1. ordered Sr₀.₇₅Ca₀.₂₅Sn₄ in Imm2, 119Sn Mössbauer spectrum: r2SCAN mean isomer shift against CaSnO3 or SnO2 2.52 mm/s
2. Ir₂PdSn₄ in R3̄m, 119Sn Mössbauer spectrum: r2SCAN mean isomer shift against CaSnO3 or SnO2 1.75 mm/s